Calculated properties

compound, space group, case, method, result
hexagonal TiNbN2, #194, -, DFT-r2SCAN, formation enthalpy -1.60 eV atom⁻¹
orthorhombic Rb3CuI2, #71, constrained to the Rb3AuI2 lattice, DFT-r2SCAN, min. optical phonon freq. at Γ (imag. as negative) 35.59 1/cm
Cs2MgHgI6, P1, -, r2SCAN+rVV10, energy above the convex hull 30 meV atom⁻¹; cohesion energy 2.46 eV atom⁻¹; density ρ 4.53 g/cm³; SOC-corrected formation energy -1.168 eV atom⁻¹
triclinic Li4Mn2Ti3V3O16, #1, -, r2SCAN+U, average volume per atom 10.5 A^3/atom
cubic Zr2Co21B6, #225, -, DFT-r2SCAN, reflectance trough wavelength 420 nm; reflectance at the dip 50 %
monoclinic ordered HgGa0.5Al0.5, #12, -, DFT-HSE06, min. optical phonon freq. at Γ (imag. as negative) 43.66 1/cm
tetragonal Ta2FeIr9, #123, -, DFT-r2SCAN, Vzz(Ta) -1.34 ×10²¹ V/m²; ηQ(Ta) 0.00; magnitude of the Ta quadrupole coupling constant 102 MHz; highest pure quadrupole resonance frequency of tantalum 21.9 MHz; Vzz(Fe) 0.66 ×10²¹ V/m²; ηQ(Fe) 0.00
trigonal AgMnPuO6, #163, -, r2SCAN+U, average volume per atom 12.8 A^3/atom